DFT results

r²SCAN gives LaY2Zr6N9 [I4/mmm] a net magnetization of 0.0 μ_B/atom.
r2SCAN+rVV10 predicts that C₁₂H₁₀Eu₂O₁₆ [P1̄, No. 2] has a net magnetization of 0.1 μ_B/atom.
r²SCAN gives the (001) face of Cu1 Ni2 [C2/c, No. 15] (4.0 Å film) a net magnetization of 0.5 μ_B/atom.
r²SCAN predicts that O10 Si2 Zn5 [C222₁, No. 20] has a net magnetization of 0.0 μ_B/atom.
r²SCAN predicts that Al1 La14 Sn1 [P4/mmm, No. 123] has a net magnetization of 0.0 μ_B/atom.
r²SCAN predicts that Eu1 F1 Mo1 O4 [P2₁/c, No. 14] has a net magnetization of 0.9 μ_B/atom.
r²SCAN gives Be1 Cu2 Se4 Si1 [Pc, No. 7] a net magnetization of 0.0 μ_B/atom.
HSEsol gives the (010) face of Fe2 Hf3 Si4 [C2/m, No. 12] (5.8 Å film) a net magnetization of 0.6 μ_B/atom.